Simulation summary

* trigonal lithium hexafluorostannate (P-31m): HSE06+BSE binding energy of the lowest Q = 0 exciton 2.383 eV, energy of the lowest optically active exciton 5.680 eV, refractive index at 589 nm including excitonic effects 1.534